First-principles data

* SrSb in P-62m, no. 189: r2SCAN+rVV10 electronic density of states N(EF) with SO coupling 0.05 per eV per atom
* MnCrSbF6 in C2/c, no. 15: r2SCAN+U hole effective mass at 17° from [101] 12 m_e, m*h,b 15 m_e
* Pb2OF2 in P42/nmc, no. 137: r2SCAN average self-force constant of Pb 128 N/m, average self-force constant of O 134 N/m, average self-force constant of F 41 N/m
* TaW4 in R-3m, no. 166: OFR2 N(E) within ~0.2 eV of EF 0.380 states/eV per atom
* Sc6GeAs2Te3 in C2/m, no. 12: r2SCAN V/N 23.1 Å3/atom
* TlPdTc2O8 in P-1, no. 2: r2SCAN hole effective mass mh* at 9° from [010] 2.3 m_e, hole effective mass at 15° from [1−1−1] 6.4 m_e, mh at 24° to [100] 20 m_e
* Na2CdMnCl6 in R3, no. 146: r2SCAN+U m*_DOS (electrons) 0.51 m_e, effective density of states in the conduction band at 300 K 9.1e+18 per cm³, energy of the next same-spin conduction band above the lowest conduction band 0.59 eV, hole effective mass mh* 1.6 m_e, valence band DOS mass 2.7 m_e, effective valence band density of states (300 K) 1.1e+20 per cm³
* Mg2SeTe in P4/mmm, no. 123, shear strain of +2.25% between the [100] and [001] directions: HSE06 calculated direct gap Eg,dir 1.562 eV, E_strain 1.374 meV/atom, shear component of the stress tensor 0.841 GPa
* Pu(SO4)2 in R3: r2SCAN+U net magnetization 0.36 μB per atom
* Heusler ScCu2Al: HSE06 lowest q = 0 optical phonon frequency ν_opt (minus sign if imaginary) 118.9 cm⁻¹
* LaCuZn in Pnma, no. 62: r2SCAN Cu quadrupolar coupling constant CQ (absolute value) 27.3 MHz, highest NQR transition frequency for Cu 13.7 MHz, electric field gradient Vzz at Zn 2.67 ×10²¹ V/m², EFG asymmetry (Zn) 0.26, Zn quadrupolar coupling constant CQ (absolute value) 7.88 MHz, highest NQR transition frequency for Zn 2.34 MHz
* NiAs-type CoSe in P63/mmc, (10-10) surface, ending in Se over 2 Co: r2SCAN work function 5.41 eV
* Y3GaN in Pm-3m, (110) surface, ending in half a plane of Y over YGaN: r2SCAN work function 2.69 eV
* Fm-3m Pt(100) on I41/amd ScVO4(101): r2SCAN+rVV10 (remark: this method failed a lab check: work of separation) ideal work of separation 1.14 J/m2
* Cs2InCl5 in P4/mmm, +1% uniaxial strain along [100], other dimensions held: r2SCAN (remark: doubtful) hole effective mass mh* harmonically averaged over directions 1.825 m_e
* monolayer SnO on W(100): r2SCAN+rVV10 (remark: the sheet didn't stay whole) ideal work of separation (unrelaxed) 2.520 J/m2, out-of-plane spacing between the 2D layer and the electrode 2.516 Å, WF of the contact 4.216 eV, vacuum level with the sheet relative to that without it -0.096 eV